First-principles data

As measured, CdGeP2 (I-42d) has a thermal conductivity of 0.11 W/(cm K) (polycrystal, 298.2 K, n-type, stoichiometric). chalcopyrite CdGeP2 (I-42d) was studied in Boltzmann equation in r2SCAN, where its relative coherence contribution to the lattice thermal conductivity at 300 K (BTE, r2SCAN) equals 0.97 %, its r2SCAN Boltzmann-transport lattice thermal conductivity anisotropy (highest/lowest direction) at 300 K equals 1.00, its smallest principal value of the lattice thermal conductivity tensor at 300 K from the Boltzmann transport equation with r²SCAN equals 13.97 W m-1 K-1, its mean relative phonon linewidth at 300 K (BTE, r2SCAN) equals 0.68 % and its average lattice thermal conductivity at 300 K (r2SCAN) equals 14.0 W m-1 K-1.
A dilute Mn solute in Hf5Te4 (I4/m) was studied in r2SCAN (remark: it replaces Hf; with a chemical potential of -0.25 eV for the replaced atom), where its enthalpy of solution from the pure element equals 0.56 eV.